* CoMoTeO6 (space group P21212), at 300 K: r²SCAN+U+rVV10 upper cut-off frequency enclosing 50% of the integrated spectral thermal conductivity κ(ω) 54 1/cm, upper cut-off frequency enclosing 90% of the integrated spectral thermal conductivity κ(ω) 223 1/cm
* neodymium hafnium sulfide (Nd2HfS5) (space group Pnma), at 600 K: r2SCAN meta-GGA upper cut-off frequency enclosing 50% of the integrated spectral thermal conductivity κ(ω) 45 1/cm, upper cut-off frequency enclosing 90% of the integrated spectral thermal conductivity κ(ω) 114 1/cm
* strontium lanthanum gallium oxide (SrLaGaO4) (space group I4mm), at 300 K: r2SCAN meta-GGA upper cut-off frequency enclosing 50% of the integrated spectral thermal conductivity κ(ω) 55 1/cm, upper cut-off frequency enclosing 90% of the integrated spectral thermal conductivity κ(ω) 330 1/cm
* copper rhodium oxide (CuRhO2) (space group P6_3/mmc), at 600 K: r2SCAN meta-GGA upper cut-off frequency enclosing 50% of the integrated spectral thermal conductivity κ(ω) 109 1/cm, upper cut-off frequency enclosing 90% of the integrated spectral thermal conductivity κ(ω) 230 1/cm